Calculated properties

## tetragonal Hf1 Sc5 Zn4 in P4/mmm, tetragonal
r2SCAN results
imaginary part of the interband dielectric function at 0.5 eV: 62
imaginary part of the interband dielectric function at 0.75 eV: 20
imaginary part of the interband dielectric function at 1 eV: 18
imaginary part of the interband dielectric function at 1.25 eV: 19
imaginary part of the interband dielectric function at 1.5 eV: 17
imaginary part of the interband dielectric function at 2 eV: 14